DFT results

[r²SCAN] α-cristobalite GeO₂ [P4₁2₁2, No. 92], +2% biaxial strain in the (110) plane: E(ε) − E(0) = 1.612 meV per atom, mean in-plane stress σ_∥ (positive = tensile) = 0.865 GPa
[r²SCAN] monoclinic ordered PbS₀.₂₅Se₀.₅Te₀.₂₅ [P2/m, No. 10], -0.8% biaxial strain in the (001) plane: E(ε) − E(0) = 0.893 meV per atom, mean in-plane stress σ_∥ (positive = tensile) = -0.591 GPa
[PET-MAD-S 1.6 (machine-learned potential)] Ba2Ga3Al4Ge [P-4m2], +3% biaxial strain in the (001) plane: E(ε) − E(0) = 11.45 meV per atom, mean in-plane stress σ_∥ (positive = tensile) = 2.589 GPa
[MACE-MPA-0 (machine-learned potential)] cubic perovskite SrNbO₃ [Pm3̄m, No. 221], -1% biaxial strain in the (001) plane: E(ε) − E(0) = 3.318 meV per atom, mean in-plane stress σ_∥ (positive = tensile) = -4.027 GPa